Simulation summary

| Crystal | Space group | Method | Remark | Result |
|---|---|---|---|---|
| LiCuHgPbTe₄ | I4̄ | r2SCAN+SOC | - | unit cell volume (Z = 2) 518.6 Å³; volume per atom 32.41 Å³ |
| ZrTaSiSn | P3m1 | DFT (PBEsol) | - | unit cell volume (Z = 4) 319.7 Å³ |
| NaCu₂PSe₄ | I4̄2m | DFT (r2SCAN) | - | unit cell volume 357.8 Å³; number of atoms in the cell 16 |
| Ca₄LaSbTe₄ | Cmcm | DFT (r2SCAN) | - | unit cell volume (40 atoms) 1331 Å³ |
| Mg₂STe | Fdd2 | SevenNet-l3i5 (machine-learned potential) | - | unit cell volume 901.2 Å³; number of atoms in the cell 32 |
| ScZr₂B₆ | R3̄m | DFT (r2SCAN) | - | unit cell volume (hexagonal axes) 275.4 Å³; number of atoms in the cell 27; volume per atom 10.20 Å³ |
| Ca₂ZnN₂ | I4/mmm | DFT (r2SCAN) | - | unit cell volume (Z = 2) 159.5 Å³ |
| Mn₅B₆ | Cmmm | DFT (PBEsol) | - | unit cell volume (22 atoms) 172.3 Å³; volume per atom 7.830 Å³ |
| AlB2-type zirconium diboride | P6/mmm | rev-vdW-DF2 | - | unit cell volume 30.66 Å³; number of formula units Z 1 |
| Na₂Ca₂O₃ | I4₁md | DFT (PBE) | - | unit cell volume 477.1 Å³; number of formula units Z 4 |
| TaNiCo₄ | F4̄3m | DFT (r2SCAN) | - | unit cell volume 285.8 Å³; number of atoms in the cell 24; volume per atom 11.91 Å³ |
| GaPTe₂ | R3̄m | DFT (r2SCAN) | - | unit cell volume (hexagonal axes, 12 atoms) 293.3 Å³ |
| FeCuO | P4/nmm | rVV10 | not the ground state | unit cell volume (6 atoms) 65.78 Å³ |
| ZnVO₃ | Cmcm | r2SCAN+U | - | unit cell volume (20 atoms) 278.6 Å³ |
| SiC (silicon carbide) | Pmma | non-SCC DFTB (tight binding) | - | unit cell volume (Z = 4) 89.55 Å³; volume per atom 11.19 Å³ |
| BaNb₂O₆ (barium metaniobate) | C2/m | hybrid DFT (HSE06) | - | unit cell volume 281.5 Å³; number of atoms in the cell 18 |
| RbBH₄ (rubidium tetrahydroborate) | P4₂/nmc | DFT (r2SCAN) | - | unit cell volume 165.7 Å³; number of formula units Z 2 |
| LaCuAs₂ | P4/nmm | DFT (r2SCAN) | - | unit cell volume 167.0 Å³; number of formula units Z 2; volume per atom 20.88 Å³ |
| TaAuCo | P63/mmc | MACE-MPA-0 (machine-learned potential) | - | unit cell volume (6 atoms) 90.87 Å³; volume per atom 15.14 Å³ |
| LiNbNCl | P6̄m2 | DFT (PBEsol) | - | unit cell volume (Z = 2) 104.9 Å³; volume per atom 13.11 Å³ |
| Hf₂ZrTiO₈ | I4̄2m | SevenNet-0 (machine-learned potential) | - | unit cell volume 268.5 Å³; number of formula units Z 2 |
| NbMoAl6 | P4/mmm | HSEsol | - | unit cell volume (Z = 1) 120.3 Å³; volume per atom 15.03 Å³ |
| Fe₂Rh₄ZnGa | P4/mmm | DFT (r2SCAN) | - | unit cell volume (Z = 1) 106.5 Å³; volume per atom 13.31 Å³ |
| AgPt₅ | C2/m | BLYP | - | unit cell volume (Z = 2) 203.6 Å³ |
| Hf₂SnSiO₈ | Imm2 | DFT (PBEsol) | - | unit cell volume 268.0 Å³; number of formula units Z 2; volume per atom 11.17 Å³ |
| KMg2BO3F2 | R32 | SevenNet-l3i5 (machine-learned potential) | - | unit cell volume (hexagonal axes, 27 atoms) 468.5 Å³ |
| ZnAu₂SiO₄ | P4₂/nnm | DFT (r2SCAN) | - | unit cell volume (Z = 2) 223.5 Å³; volume per atom 13.97 Å³ |
| CuAl2-type Ta₂Ni | - | r2SCAN+rVV10 | - | unit cell volume 183.8 Å³; number of formula units Z 4 |
| HfFeRhIn | P4/nmm | MACE-MPA-0 (machine-learned potential) | - | unit cell volume 128.9 Å³; number of atoms in the cell 8; volume per atom 16.11 Å³ |
| Ti₂MoGe₆ | C222 | r2SCAN+SOC | - | unit cell volume 278.5 Å³; number of formula units Z 2; volume per atom 15.47 Å³ |
| CsCu2F6 | I41/amd | DFT (PBE) | - | unit cell volume 562.0 Å³; number of formula units Z 4 |
| In₂NSb | P4̄m2 | DFT (r2SCAN) | - | unit cell volume (Z = 1) 95.81 Å³ |